Within r²SCAN, HfMnAs2 (P-3m1) is found to have a ρ_calc of 8.33 g/cc, an energy relative to competing phases of -35 meV/atom, an atomization energy per atom of 4.67 eV atom⁻¹ and a density of states at the Fermi energy of 0.34 per eV per atom.

Within r²SCAN+rVV10, NaCaIBr2 (P-1) is found to have a formation energy of -1.95 eV atom⁻¹.

hcp Ag (P63/mmc) (+0.5% biaxial strain in the (0001) plane) was studied in PBE (remark: doubtful), where its ΔE vs. the undeformed cell equals 0.445 meV/atom.

Within LDA, rock-salt LaTe (Fm-3m) ((111) plane strained biaxially by -4.5%) is found to have a lowest optical-branch frequency at the BZ center (negative for an imaginary mode) of 160.5 cm⁻¹.